With DD-r²SCANH with spin-orbit coupling, we obtain for orthorhombic yttrium orthoaluminate a DD-r²SCANH direct–fundamental gap difference E$_g$,dir − E$_g$ of 0.00 eV.
Calculations on zinc-blende boron phosphide (space group F$\bar{4}$3m, No. 216) with DD-r²SCANH yield a DD-r²SCANH direct–fundamental gap difference E$_g$,dir − E$_g$ of 2.27 eV.
With DD-r²SCANH with spin-orbit coupling, we obtain for LiYMgWN4 (space group P21/c) a DD-r²SCANH direct–fundamental gap difference E$_g$,dir − E$_g$ of 0.40 eV.
Calculations on aluminum vanadate (space group Cmcm, No. 63) with DD-r²SCANH yield a DD-r²SCANH direct–fundamental gap difference E$_g$,dir − E$_g$ of 0.00 eV.
Calculations on Ag$_2$SiSeS$_2$ (space group Cmc2$_1$, No. 36) with DD-r²SCANH with spin-orbit coupling yield a DD-r²SCANH direct–fundamental gap difference E$_g$,dir − E$_g$ of 0.23 eV.
With DD-r²SCANH with spin-orbit coupling, we obtain for CaAl$_2$As$_2$O$_7$ (space group R32, No. 155) a DD-r²SCANH direct–fundamental gap difference E$_g$,dir − E$_g$ of 0.16 eV.
Calculations on cadmium silicon phosphide (space group I$\bar{4}$2d, No. 122) with DD-r²SCANH with spin-orbit coupling yield a DD-r²SCANH direct–fundamental gap difference E$_g$,dir − E$_g$ of 0.00 eV.
Calculations on W$_2$MoS$_6$ (space group Cmcm, No. 63) with DD-r²SCANH with spin-orbit coupling yield a DD-r²SCANH direct–fundamental gap difference E$_g$,dir − E$_g$ of 0.00 eV.